DFT results

| crystal | symmetry | theory | refractive index at long wavelengths | electronic permittivity | refractive index at 589 nm | birefringence at long wavelengths | birefringence at 589 nm | Abbe number |
|---|---|---|---|---|---|---|---|---|
| brannerite-type CuV2O6 | C2/m | r²SCAN shifted to the HSE06 gap | 2.31 | 5.35 | 2.41 | 0.226 | 0.258 | 18 |